DFT results

KAl2(PO4)2(OH)·4H2O (Pba2) by r2SCAN+rVV10 and r2SCAN -> largest longitudinal e 0.90 C/m², largest longitudinal d 10.8 pC/N, largest shear d 23.9 pC/N, size of hydrostatic d 7.9 pC/N, largest longitudinal g 175 mV m/N, largest thickness coupling k2 13.2 %
AgIn$_3$P$_2$Te$_2$ (P$\bar{4}$m2) by r2SCAN+rVV10 and r2SCAN -> largest longitudinal e 0.06 C/m², largest longitudinal d 1.1 pC/N, largest shear d 2.9 pC/N, size of hydrostatic d 0.0 pC/N, largest longitudinal g 9.3 mV m/N, largest thickness coupling k2 0.0 %
Be$_2$SnGeAs$_4$ (I$\bar{4}$) by r²SCAN -> largest longitudinal e 0.12 C/m², largest longitudinal d 1.0 pC/N, largest shear d 1.8 pC/N, size of hydrostatic d 0.0 pC/N, largest longitudinal g 8.7 mV m/N, largest thickness coupling k2 0.1 %
ZnInAlTe3Se (P1) by r2SCAN+rVV10 and r2SCAN -> largest longitudinal e 0.16 C/m², largest longitudinal d 3.0 pC/N, largest shear d 6.0 pC/N, size of hydrostatic d 0.3 pC/N, largest longitudinal g 31.1 mV m/N, largest thickness coupling k2 0.4 %
Gd3MnAlS7 (P6_3) by r2SCAN and HSE06 -> largest longitudinal e 1.21 C/m², largest longitudinal d 17.6 pC/N, largest shear d 17.4 pC/N, size of hydrostatic d 7.7 pC/N, largest longitudinal g 103 mV m/N, largest thickness coupling k2 9.4 %
Zn$_2$GeSe$_4$ (I$\bar{4}$2m) by r²SCAN -> largest longitudinal e 0.06 C/m², largest longitudinal d 1.0 pC/N, largest shear d 3.7 pC/N, size of hydrostatic d 0.0 pC/N, largest longitudinal g 12.3 mV m/N, largest thickness coupling k2 0.1 %
CuGaTeSe (Cc) by r2SCAN+rVV10 and r2SCAN -> largest longitudinal e 0.11 C/m², largest longitudinal d 1.2 pC/N, largest shear d 1.9 pC/N, size of hydrostatic d 0.3 pC/N, largest longitudinal g 10.7 mV m/N, largest thickness coupling k2 0.1 %
Sr-åkermanite (Sr2MgSi2O7) (P-421m) by r²SCAN -> largest longitudinal e 0.02 C/m², largest longitudinal d 0.1 pC/N, largest shear d 2.6 pC/N, size of hydrostatic d 0.0 pC/N, largest longitudinal g 1.0 mV m/N, largest thickness coupling k2 0.0 %
Ba4OCl6 (P63mc) by r2SCAN+rVV10 and r2SCAN -> largest longitudinal e 0.33 C/m², largest longitudinal d 14.3 pC/N, largest shear d 15.4 pC/N, size of hydrostatic d 4.7 pC/N, largest longitudinal g 184 mV m/N, largest thickness coupling k2 3.6 %